perturbation theory (r2SCAN) run on berndtite (stannic sulfide) in P-3m1, no. 164 finished: ion-clamped dielectric constant passed to AMSET = 6.7
perturbation theory (r2SCAN) run on sulvanite-type copper vanadium telluride in P-43m, no. 215 finished: ion-clamped dielectric constant passed to AMSET = 10.7
perturbation theory (r2SCAN) run on CsInSb4 in Pnma, temperature: 600, bands: hse06, carriers: electrons, doping: 19 finished: ion-clamped dielectric constant passed to AMSET = 10.0
perturbation theory (r2SCAN) run on Se11S in C2, no. 5 finished: ion-clamped dielectric constant passed to AMSET = 10.0
perturbation theory (r2SCAN) run on ZnInAsTe in R3m, no. 160 finished: ion-clamped dielectric constant passed to AMSET = 10.4
perturbation theory (r2SCAN) run on BiSbTe4 in P3m1, no. 156, temperature: 600, bands: hse06, carriers: holes, doping: 19 finished: ion-clamped dielectric constant passed to AMSET = 24.1
perturbation theory (r2SCAN) run on TlCu3S2 in Pbcn, no. 60 finished: ion-clamped dielectric constant passed to AMSET = 13.1
perturbation theory (r2SCAN) run on Ba3(AsO4)2 in R-3m finished: ion-clamped dielectric constant passed to AMSET = 3.3